[DFT (r2SCAN)] YbCo₂Al₈ (Pbam): elastic stiffness C44 = 90.8 GPa, elastic stiffness C55 = 85.0 GPa, elastic stiffness C66 = 70.6 GPa
[DFT (r2SCAN)] lanthanum gadolinium oxide (Pnma): elastic stiffness C44 = 59.5 GPa, elastic stiffness C55 = 55.7 GPa, elastic stiffness C66 = 65.2 GPa